| Compound | Symmetry | Case | Theory | Remark | Directionally averaged HSE06 κL at room temperature [W/(m·K)] | Lattice contribution to the thermal conductivity at room temperature, minimized over direction (Boltzmann equation, HSE06 hybrid functional) [W/(m·K)] | κL,max/κL,min at room temperature (HSE06, BTE) |
|---|---|---|---|---|---|---|---|
| magnesium vanadium oxide (Mg2VO3) | C2/m | temperature: 300 | Boltzmann equation in the hybrid HSE06 | without scattering by spins | 23.4 | 21.04 | 1.22 |